{"compound": "TiCrP(101̄0) surface", "space_group": "P6̄2m, No. 189", "system": "top layer Ti, then P", "method": "r2SCAN meta-GGA", "mean of the two principal surface stresses (tension positive) [N/m]": -0.5}
{"compound": "Sm₂CoScO₆", "space_group": "P2₁/c, No. 14", "system": "missing samarium atom, in the growth that favours it most", "method": "r²SCAN with HSE06 band edges", "formation energy (charge +1, Fermi level at VBM) [eV]": 6.42, "formation energy (charge -3, Fermi level at VBM) [eV]": 8.52}